We ran r2SCAN meta-GGA on Ag₂PtPd (space group R3m, No. 160) and found that its mean Bader charge (Pd) is -0.12 e, its mean Bader charge (Pt) is -0.23 e and its mean Bader charge (Ag) is 0.18 e.
We ran r2SCAN+U on V₂InO₆ (space group P1̄, No. 2) (at T = 300 K) and found that its frequency below which heat is carried in 100 nm grains (50%) is 82 cm-1 and its frequency below which heat is carried in 100 nm grains (90%) is 327 cm-1.
We ran r2SCAN+rVV10 with HSE06 band edges on a nitrogen atom occupying a selenium lattice site in Ba₂TeSe₂ (space group I4/mmm, No. 139) and found that its unpaired electrons (charge +1) is 2, its unpaired electrons (charge 0) is 1 and its unpaired electrons (charge -1) is 0.00.
When CrBaP₂O₇ (space group P1̄, No. 2) (at T = 300 K) is calculated with r2SCAN+U, the lattice thermal conductivity (a) is 3.5 W/(m K), the lattice thermal conductivity (b) is 1.1 W/(m K) and the lattice thermal conductivity (c) is 1.8 W/(m K).
We ran r2SCAN + SOC on AgO (space group I4₁/a, No. 88) (remark: The undoped crystal's own electrons and holes change the coefficient by 10 μV/K or more up to 10¹⁹ per cm³ at 300 K, up to 10²⁰ at 600 K and up to 10²¹ at 900 K, and the second set's often at heavier doping and lower temperature too. Those values, of which some even have their sign reversed, hang on the gap, and on giving electrons and holes the same relaxation time. r2SCAN usually makes a gap too narrow. HSE06 gives these bands a gap of 0.89 eV) and found that its undoped Seebeck coefficient (a, 300 K) is 248 μV/K, its undoped Seebeck coefficient (a, 600 K) is 184 μV/K, its undoped Seebeck coefficient (a, 900 K) is 160 μV/K, its undoped Seebeck coefficient (c, 300 K) is -406 μV/K, its undoped Seebeck coefficient (c, 600 K) is -241 μV/K and its undoped Seebeck coefficient (c, 900 K) is -164 μV/K.
We ran r2SCAN meta-GGA on a self-trapped electron polaron in Sc₂CaO₄ (space group Cmcm, No. 63) (remark: no self-trapped carrier was found) and found that its trapping energy is 0.00 eV.
We ran WC on CrNb₃C₃ (space group R3m, No. 160) and found that its calculated band gap is 0.0 eV.
We ran DFT (PBEsol) on Lu2O2Cl5 (space group Cmmm) and found that its density of states within about 0.2 eV of the Fermi level is 1.532 states/eV per atom.
We ran r2SCAN+U+rVV10 on C₁₂H₂₄Ba₂Cl₂N₄NiO₁₈ (space group P1̄, No. 2) and found that its hole mass (at 2° from c) is 7.0 m_e.
We ran r2SCAN+rVV10 on Cu₃Sr₄Sb₄S₁₂ (11̄0) (space group P1, No. 1) and found that its surface energy is 0.6 J/m2.
We ran r2SCAN meta-GGA on ZnS (space group P3m1, No. 156) and found that its rms displacement along one axis at 298 K (Zn) is 0.102 Å and its rms displacement along one axis at 298 K (S) is 0.090 Å.
We ran r2SCAN meta-GGA on NbAlO₄ (space group Pbcn, No. 60) and found that its elastic constant (C44) is 117 GPa, its elastic constant (C55) is 207 GPa and its elastic constant (C66) is 78.8 GPa.
We ran r2SCAN meta-GGA on ZrPo (space group P6₃/mmc, No. 194) and found that its elastic constant (C11) is 117 GPa, its elastic constant (C12) is 56.5 GPa, its elastic constant (C13) is 68.8 GPa, its elastic constant (C33) is 167 GPa and its elastic constant (C44) is 93.9 GPa.
We ran DFT (PBEsol) on the (11-20) surface of Nb2V2CN3 (space group P3m1) (5.8 Å film) and found that its net magnetic moment is 0.2 μB/atom.
We ran r2SCAN meta-GGA on RuSc₃ (space group Pnma, No. 62) and found that its volume is 21 Å³/atom.
When NiAu₂(CN)₈·8H₂O (space group P1̄, No. 2) is calculated with r2SCAN+rVV10, the nearest neighbours (O–H) is 0.97 Å, the nearest neighbours (C–N) is 1.15 Å, the nearest neighbours (Au–C) is 1.99 Å and the nearest neighbours (Ni–N) is 2.02 Å.
When GeBi₂Sb₂Te₇ (space group P3m1, No. 156) is calculated with DFT-LDA, the volume is 30 Å³/atom.
We ran r2SCAN meta-GGA on Rh3PdGe4 (space group Pm) and found that its plasma frequency is 3.58 eV, its rms Fermi velocity is 5.21 ×10⁵ m/s, its resistivity times mean free path is 21.8 ×10⁻¹⁶ Ω m², its lowest plasma frequency is 1.86 eV, its highest plasma frequency is 5.26 eV and its resistivity times mean free path along best axis is 11.1 ×10⁻¹⁶ Ω m².
When ZnRu₃Zr₄ (space group Pmmm, No. 47) is calculated with r2SCAN meta-GGA, the resistivity times mean free path along worst axis is 28.8 ×10⁻¹⁶ Ω m².
We ran B3PW91 on PdKCsCl₄ (space group Pmmm, No. 47) (ε_biax = +3% in the (001) plane, all other strains zero) and found that its calculated band gap is 3.6 eV.
When Ir₂Nd (331) (space group Fd3̄m, No. 227) is calculated with r2SCAN meta-GGA, the work function is 3.5 eV.
We ran r2SCAN+rVV10 on amorphous As₂TeSe₂ (remark: a learned potential made the glass) and found that its harmonic heat capacity (500 K) is 0.282 J/(g K) and its harmonic heat capacity (600 K) is 0.283 J/(g K).
When Sn₂VTi₈ (space group Immm, No. 71) is calculated with r2SCAN meta-GGA, the plasma frequency is 1.44 eV, the rms Fermi velocity is 1.41 ×10⁵ m/s, the resistivity times mean free path is 36.1 ×10⁻¹⁶ Ω m², the lowest plasma frequency is 1.10 eV, the highest plasma frequency is 1.85 eV and the resistivity times mean free path along best axis is 23.7 ×10⁻¹⁶ Ω m².
We ran r2SCAN meta-GGA on Sn₃Ti₁₂ZrO₃₂ (211̄) (space group C2, No. 5) and found that its surface energy is 1.2 J/m2.
When chalcopyrite CdGeAs₂ (110) is calculated with r2SCAN+rVV10, the surface energy is 0.7 J/m2.
When R3̄m Sb(0001) on top of Fm3̄m PbF₂(111), fit 2 is calculated with r2SCAN+rVV10 with HSE06 band edges (remark: this method failed a lab check: a barrier's change between two metals on one substrate), the electron barrier is 2.02 eV and the hole barrier is 3.41 eV.
We ran PBEsol + SOC on CdPt₂Ca₂ (space group Immm, No. 71) and found that its resistivity at 300 K (a) is 9.5 μΩ cm, its resistivity at 300 K (b) is 14 μΩ cm and its resistivity at 300 K (c) is 15 μΩ cm.
When HoAgSe2 (space group I41md) is calculated with HSE06 hybrid DFT (remark: 4f levels left out), the calculated least direct gap is 2.54 eV.
When NbMo7 (space group P4/mmm) is calculated with DFT (PBEsol), the calculated band gap is 0.0 eV.
We ran HSE06 hybrid DFT on ZnIr₂Zr (space group P4/mmm, No. 123) (ε_biax = +1.5% in the (110) plane, all other strains zero) and found that its lowest optical phonon at the zone centre (negative if imaginary) is 126.8 cm⁻¹.
When Zn0.25Cd0.75Te/Zn0.0625Cd0.9375Te on CdTe(001) is calculated with HSE06 + SOC, the electron barrier from the first layer into the second is -0.062 eV, the hole barrier from the first layer into the second is 0.043 eV, the calculated first layer's gap is 1.287 eV and the calculated second layer's gap is 1.268 eV.
We ran r2SCAN meta-GGA on Mn₈WTa₃ (space group P1, No. 1) and found that its plasma frequency is 1.82 eV, its rms Fermi velocity is 1.43 ×10⁵ m/s, its resistivity times mean free path is 23.0 ×10⁻¹⁶ Ω m², its lowest plasma frequency is 1.78 eV, its highest plasma frequency is 1.85 eV and its resistivity times mean free path along best axis is 21.2 ×10⁻¹⁶ Ω m².